Formula	Symmetry	System	Functional	Remark	Result
Al₄Ga₃Sr	P4/mmm	Ge(Al) center, on 1 of 16 sublattice sites	r2SCAN	-	density of states within about 0.4 eV of the Fermi level 0.251 states/eV per atom
Ir₅Ba₆O₁₆	Cmce	-	r2SCAN	-	density 8.43 g/cm³
C₄H₂₄Cl₂N₈NiO₈Se₄	P-1	in the C₄H₂₄Cl₂N₈NiO₈S₄ lattice	MGGAC	-	magnetic moment 0.04 μB per atom
CsAmS2	R-3m	-	r2SCAN+rVV10	-	nearest neighbours (Am–S) 2.81 Å; nearest neighbours (Cs–S) 3.49 Å
monoclinic Ba₂Bi₂O₅(100)/cubic NaCl(100) heterojunction	-	-	r2SCAN+rVV10 with HSE06 band edges	-	valence offset (film less substrate) 2.17 eV; conduction offset (film less substrate) -1.79 eV
KLi4Pd3F12	Im-3	-	HSE06	-	theoretical gap of one spin 4.07 eV
W₃Te₂Se₄	P-6m2	Nb(W) center, 2h site at (1/3, 2/3, 0.33), under growth conditions most favorable to the defect	r2SCAN+rVV10 with HSE06 band edges	-	formation energy with Fermi level in mid gap -0.46 eV
SnPd₂	Pnma	-	r2SCAN	-	magnetic moment 0.00 μB per atom
MgPd6Au5	Immm	-	r2SCAN	-	mean Bader charge (Mg) 1.63 e; mean Bader charge (Pd) -0.10 e; mean Bader charge (Au) -0.20 e
HfCaTlF₇	Cmcm	-	r2SCAN shifted to the HSE06 gap	-	refractive index at long wavelengths 1.58; electronic permittivity 2.51; refractive index at 589 nm 1.60; birefringence at long wavelengths 0.009; birefringence at 589 nm 0.010; Abbe number 53
Pd₅Mg₂	C2/c	-	r2SCAN	-	mean interband ε2 from 800 to 2500 nm 39
Ba3SrCu2	C2/m	-	r2SCAN+rVV10	-	shear modulus 7.7 GPa; Young's modulus 19.1 GPa; Poisson ratio 0.24; density 4.06 g/cm³; hydrostatic bulk modulus 11.4 GPa; universal anisotropy index 0.89
Hg₂Zn₂BeTe₅	Pm	-	PET-OMAD-S (machine-learned potential)	-	formation energy -0.24 eV per atom
CdAg₂SiSTe₃	Cm	-	PBEsol	-	electron effective mass 0.08 electron masses
a-Zn₂₂.₅Al₁₀.₈Ge₆.₅In₃.₅O₅₆.₈	-	-	r2SCAN+rVV10	a learned potential made the glass	density 4.80 g/cm³
InLaSrO₄	Pca2₁	In(La) center	r2SCAN with HSE06 band edges	-	unpaired electrons (charge +1) 1; unpaired electrons (charge 0) 0.00; unpaired electrons (charge -2) 0.00